AlInAsSb in Pmc2<sub>1</sub>, #26 / PBEsol / unit-cell volume (8 atoms) 227.3 Å³
A15 W<sub>3</sub>Si / r2SCAN / unit-cell volume (8 atoms) 118.6 Å³
PdAg<sub>2</sub>Cl<sub>5</sub> in P-1, #2 / r2SCAN / volume of the conventional unit cell 365.9 Å³ / number of formula units Z 2
bcc Hf / PBE / unit-cell volume 44.57 Å³ / number of atoms in the cell 2
Cd5SSeTe3 in Cm / SevenNet-0 (machine-learned potential) / volume of the conventional unit cell 657.0 Å³ / number of formula units Z 2 / volume per atom 32.85 Å³
AsSeBr in P2<sub>1</sub>/m, #11 / PET-OMat-S+D3(BJ) (machine-learned potential) / cell volume V 158.6 Å³ / number of atoms in the cell 6
NiFeB in Ima2, #46 / PBEsol / cell volume V 103.5 Å³ / number of formula units Z 4
InV<sub>4</sub>Ta<sub>12</sub>Se<sub>7</sub> in P4mm, #99 / r²SCAN+rVV10 / unit cell volume (Z = 1) 429.6 Å³
Ag<sub>5</sub>CsTe<sub>3</sub> in P4<sub>2</sub>/mnm, #136 / HSE06 / conventional cell volume 1029 Å³ / number of formula units Z 4 / volume per atom 28.59 Å³
Ba2HfZrS6 in P4mm / TM / cell volume V 247.6 Å³ / number of formula units Z 1
2H-ZnS / PET-OMAD-S (machine-learned potential) / unit-cell volume (Z = 2) 76.91 Å³
Ag<sub>2</sub>KSbSe<sub>4</sub> in I-42m, #121 / MACE-MPA-0 (machine-learned potential) / volume of the conventional unit cell 481.4 Å³ / number of formula units Z 2 / volume per atom 30.09 Å³
Mg3TiRh4 in P4/mmm / r2SCAN / conventional cell volume (Z = 1) 116.7 Å³ / volume per atom 14.58 Å³
Hf4NiAl in I422 / PBEsol / unit cell volume (12 atoms) 221.0 Å³ / volume per atom 18.42 Å³
W<sub>2</sub>AlC<sub>2</sub> in Immm, #71 / HSE06 / unit cell volume 113.5 Å³ / number of atoms in the cell 10
Sc3InGaN5 in Imm2 / r2SCAN / cell volume V 227.2 Å³ / number of atoms in the cell 20